Simulation summary

MoO3 (molybdic oxide) (P63/m), substitutional Sb impurity at the Mo site
functional: r2SCAN with HSE06 band edges
zero phonon line (hole capture at charge -1): 2.68 eV
relaxation energy (hole capture at charge -1): 1.32 eV
mean phonon energy (hole capture at charge -1): 61 meV
lower bound on the Huang Rhys factor (hole capture at charge -1): 21.5
classical barrier to nonradiative capture (hole capture at charge -1): 0.35 eV
emission peak if radiative (hole capture at charge -1): 1.36 eV

ordered Sn0.25Ge0.75O2 (Immm), substitutional N impurity at the O site, crystallographic position 4j, x/a = 0.5, y/b = 0, z/c = 0.31
functional: r2SCAN with HSE06 band edges
zero phonon line (hole capture at charge -1): 2.28 eV
relaxation energy (hole capture at charge -1): 1.12 eV
mean phonon energy (hole capture at charge -1): 58 meV
lower bound on the Huang Rhys factor (hole capture at charge -1): 19.1
classical barrier to nonradiative capture (hole capture at charge -1): 0.30 eV
emission peak if radiative (hole capture at charge -1): 1.16 eV

BiZn2VO6 (P-1), Li on Zn's site, site 2i at 0.28 0.39 0.67
functional: r2SCAN with HSE06 band edges
zero phonon line (electron capture at charge 0): 3.07 eV
relaxation energy (electron capture at charge 0): 0.91 eV
mean phonon energy (electron capture at charge 0): 45 meV
lower bound on the Huang Rhys factor (electron capture at charge 0): 20.1
classical barrier to nonradiative capture (electron capture at charge 0): 1.29 eV
emission peak if radiative (electron capture at charge 0): 2.17 eV

Ca3In2Si3O12 garnet, In-site vacancy
functional: r2SCAN with HSE06 band edges
zero phonon line (electron capture at charge -2): 2.96 eV
relaxation energy (electron capture at charge -2): 1.29 eV
mean phonon energy (electron capture at charge -2): 76 meV
lower bound on the Huang Rhys factor (electron capture at charge -2): 16.9
classical barrier to nonradiative capture (electron capture at charge -2): 0.54 eV
emission peak if radiative (electron capture at charge -2): 1.67 eV

Y3AlO6 (Cmc21), F on O's site, site 8b at 0.16 0.02 0.27
functional: r2SCAN with HSE06 band edges
remark: further charges may be stable
zero phonon line (hole capture at charge 0): 5.01 eV
relaxation energy (hole capture at charge 0): 1.34 eV
mean phonon energy (hole capture at charge 0): 60 meV
lower bound on the Huang Rhys factor (hole capture at charge 0): 22.3
classical barrier to nonradiative capture (hole capture at charge 0): 2.51 eV
emission peak if radiative (hole capture at charge 0): 3.67 eV

LaMg3Bi3 (R-3), substitutional Zr impurity at the La site
functional: r2SCAN+rVV10 with HSE06 band edges
remark: further charges may be stable
zero phonon line (electron capture at charge +1): 0.55 eV
relaxation energy (electron capture at charge +1): 0.09 eV
emission peak if radiative (electron capture at charge +1): 0.46 eV
emission width at 300 K (electron capture at charge +1): 0.16 eV

ferroelectric lithium metaniobate, substitutional Co impurity at the Li site
functional: r2SCAN with HSE06 band edges
remark: further charges may be stable
zero phonon line (electron capture at charge +3): 3.55 eV
relaxation energy (electron capture at charge +3): 0.73 eV
mean phonon energy (electron capture at charge +3): 75 meV
lower bound on the Huang Rhys factor (electron capture at charge +3): 9.6
classical barrier to nonradiative capture (electron capture at charge +3): 2.76 eV
emission peak if radiative (electron capture at charge +3): 2.83 eV

cubic Y2O3 (Ia-3), Zr on Y's site, site 8a at 0 0 0
functional: hybrid DFT (HSE06)
remark: further charges may be stable
zero phonon line (hole capture at charge 0): 5.04 eV
relaxation energy (hole capture at charge 0): 1.17 eV
mean phonon energy (hole capture at charge 0): 57 meV
lower bound on the Huang Rhys factor (hole capture at charge 0): 20.4
classical barrier to nonradiative capture (hole capture at charge 0): 3.22 eV
emission peak if radiative (hole capture at charge 0): 3.88 eV